Computed values

- WReO$_6$ (Amm2, no. 38): rev-vdW-DF2 cell volume V (16 atoms) 201.1 Å³
- Ta$_3$VCo$_3$ (P6/mmm, no. 191): r²SCAN unit-cell volume 190.7 Å³, number of formula units Z 2
- K$_2$Bi$_2$MnTe$_5$ (Cm, no. 8): r²SCAN unit cell volume 1424 Å³, number of formula units Z 4
- NaBiF4 (I4_1/amd, #141): r²SCAN cell volume (24 atoms) 340.7 Å³